Simulation summary

With hybrid DFT (HSE06), we obtain for MnN [I4/mmm, #139] a magnetic moment per formula unit of 0.00 μB.

Calculations on LaF$_3$ [P6$_3$/mmc, #194] with DFT (r2SCAN) yield a magnetic moment per formula unit of 0.00 μB.

Calculations on CaIrCl$_6$ [C2/m, #12] with r²SCAN+rVV10 yield a magnetic moment per formula unit of 0.00 μB.

With hybrid DFT (HSE06), we obtain for Li10BaLa4Al4SiO20 [I-42m] a magnetic moment per formula unit of 0.00 μB.

With DFT (r2SCAN), we obtain for CrPd2Si3 [Pmc21] a magnetic moment per formula unit of 0.00 μB.

With DFT (r2SCAN), we obtain for FeRh3Ga2 [P-3m1] a magnetic moment per formula unit of 4.36 μB.

With DFT (r2SCAN), we obtain for BaZnAs$_2$O$_5$ [Cmcm, #63] a magnetic moment per formula unit of 0.00 μB.

With DFT-PBEsol, we obtain for CoAg [P3m1, #156] (remark: another spin order may be lower) a magnetic moment per formula unit of 1.70 μB.